Simulation summary

crystal  space group  theory  min. optical phonon freq. at Γ (imag. as negative) [cm^-1]  coefficient of linear expansion at 300 K averaged over the three principal axes [10⁻⁶/K]  overall Grueneisen parameter (T = 300 K)  C_p(300 K) [J/(mol K)]  third-law entropy at 298.15 K [J/(mol K)]
antifluorite potassium selenide (K2Se)  #225  DFT-PBEsol  120.8  27.70  1.323  75.63  133.14